compound  symmetry  theory  worst-axis resistivity scaling figure of merit ρ0 × λ [×10⁻¹⁶ Ω m²]
orthorhombic scandium bismuth selenide (Sc4Bi3Se)  Cmmm, No. 65  r2SCAN+rVV10  26.6